SbSO (I4/mmm) by r2SCAN (remark: without LO-TO splitting) → highest Γ-point phonon frequency 522 1/cm
Ge4LuTiZr4 (P4/m) by PBEsol (remark: without LO-TO splitting) → highest Γ-point phonon frequency 254 1/cm
Au2IrLa3 (C2/m) by r2SCAN → imaginary part of the interband dielectric function at 0.5 eV 42, imaginary part of the interband dielectric function at 0.75 eV 33, imaginary part of the interband dielectric function at 1 eV 33, imaginary part of the interband dielectric function at 1.25 eV 35, imaginary part of the interband dielectric function at 1.5 eV 36, imaginary part of the interband dielectric function at 2 eV 11
CuFe2O4 (P4122) by r2SCAN+U → electron effective mass in the ab plane 1.0 m0, electron effective mass along c 2.0 m0
ordered BeSe0.5S0.5 (P-4m2) by r2SCAN → ΔEf -1.06 eV per atom
Ba2Fe4O11Sr2 (Cmmm), T = 300 K by r2SCAN+U → cutoff frequency for 50% of the phonon heat transport in 100 nm grains 85 1/cm, cutoff frequency for 90% of the phonon heat transport in 100 nm grains 339 1/cm
O6PdSb2 (P42/mnm) by r2SCAN → compression modulus 196 GPa
X2-O5SiY2, Bi at the Si position by the study of a defect in HSE06 (with r2SCAN's lattice and size correction) → donor level below the CBM (HSE06) 4.18 eV, HSE06 defect acceptor level above the VBM 2.79 eV, distance of the deepest charge transition level from the closer band edge, calculated with HSE06 2.79 eV